DFT results

[r2SCAN meta-GGA] CuMg14ZnO16 (#47): E above hull = 20 meV per atom, cohesive energy (E_coh) = 5.07 eV per atom, ρ = 4.03 g/cm³
[r2SCAN meta-GGA] Fr4PtS (#123): E above hull = 48 meV per atom, ρ = 6.49 g/cm³, formation energy per atom including spin-orbit coupling = -0.564 eV per atom